First-principles data

| Formula | Symmetry | Theory | Result | observed |
|---|---|---|---|---|
| YRh₂Zn₃ | Cmcm | r2SCAN | ΔE_hull 45 meV atom⁻¹; crystal binding energy relative to isolated atoms 3.78 eV atom⁻¹; density of states at the Fermi energy 0.44 per eV per atom; bare electronic specific heat coefficient γ 6.18 mJ/(mol K²); mass density 8.04 g/cm3 | - |
| Rh₄Zn₅Ge | C2/m | r2SCAN | ΔE_hull 64 meV atom⁻¹; crystal binding energy relative to isolated atoms 3.73 eV atom⁻¹; density of states at the Fermi energy 0.27 per eV per atom; bare electronic specific heat coefficient γ 6.4 mJ/(mol K²); mass density 9.90 g/cm3 | - |
| Ag5ZnGa8 | I-4 | r2SCAN | ΔE_hull 108 meV atom⁻¹; crystal binding energy relative to isolated atoms 2.66 eV atom⁻¹; density of states at the Fermi energy 0.35 per eV per atom; bare electronic specific heat coefficient γ 11.5 mJ/(mol K²); mass density 7.59 g/cm3 | - |
| Rb₃Th₂PuSe₆ | C2/m | r2SCAN+rVV10 | ΔE_hull 30 meV atom⁻¹; crystal binding energy relative to isolated atoms 4.73 eV atom⁻¹; density of states at the Fermi energy 0.30 per eV per atom; bare electronic specific heat coefficient γ 8.4 mJ/(mol K²); mass density 6.26 g/cm3; ΔHf (incl. SOC) -1.791 eV atom⁻¹ | - |
| CaHfRu₆B₄ | Pmmm | r2SCAN | ΔE_hull 65 meV atom⁻¹; crystal binding energy relative to isolated atoms 6.33 eV atom⁻¹; density of states at the Fermi energy 0.58 per eV per atom; bare electronic specific heat coefficient γ 16.3 mJ/(mol K²); mass density 9.37 g/cm3; ΔHf (incl. SOC) -0.410 eV atom⁻¹ | - |
| Cr₃Ni₂Rh₆ | P-1 | r2SCAN | ΔE_hull 72 meV atom⁻¹; crystal binding energy relative to isolated atoms 4.82 eV atom⁻¹; density of states at the Fermi energy 1.00 per eV per atom; bare electronic specific heat coefficient γ 26.1 mJ/(mol K²); mass density 10.3 g/cm3 | - |
| MgMnPd14 | P4/mmm | r2SCAN | ΔE_hull 8 meV atom⁻¹; crystal binding energy relative to isolated atoms 4.12 eV atom⁻¹; density of states at the Fermi energy 1.01 per eV per atom; bare electronic specific heat coefficient γ 38.2 mJ/(mol K²); mass density 10.89 g/cm3 | - |
| Ta₅Au | Cmmm | r2SCAN | ΔE_hull 58 meV atom⁻¹; crystal binding energy relative to isolated atoms 7.23 eV atom⁻¹; density of states at the Fermi energy 0.89 per eV per atom; bare electronic specific heat coefficient γ 12.60 mJ/(mol K²); mass density 17.15 g/cm3; ΔHf (incl. SOC) -0.045 eV atom⁻¹ | - |
| La3RhPd | P21/c | r2SCAN | ΔE_hull 28 meV atom⁻¹; crystal binding energy relative to isolated atoms 4.95 eV atom⁻¹; density of states at the Fermi energy 0.84 per eV per atom; bare electronic specific heat coefficient γ 9.90 mJ/(mol K²); mass density 7.30 g/cm3 | - |
| Sr₂AlSi₃ | Imm2 | r2SCAN | ΔE_hull 30 meV atom⁻¹; crystal binding energy relative to isolated atoms 3.95 eV atom⁻¹; density of states at the Fermi energy 0.36 per eV per atom; bare electronic specific heat coefficient γ 5.10 mJ/(mol K²); mass density 3.38 g/cm3 | - |
| PtCu | P4/mmm | r2SCAN | ΔE_hull 31 meV atom⁻¹; crystal binding energy relative to isolated atoms 4.94 eV atom⁻¹; density of states at the Fermi energy 0.79 per eV per atom; bare electronic specific heat coefficient γ 3.74 mJ/(mol K²); mass density 15.93 g/cm3; ΔHf (incl. SOC) -0.140 eV atom⁻¹ | PtCu (Fm-3m): Sommerfeld coefficient = 1.65 mJ/(mol K²) (disordered); PtCu (rhombohedral mineral, R-3m): density = 15.63 g/cm³ (calculated from X-ray cell) |
| ordered Sr₀.₅Ca₁.₅Cu | C2/m | r2SCAN | ΔE_hull 16 meV atom⁻¹; crystal binding energy relative to isolated atoms 2.70 eV atom⁻¹; density of states at the Fermi energy 0.74 per eV per atom; bare electronic specific heat coefficient γ 5.25 mJ/(mol K²); mass density 2.87 g/cm3 | - |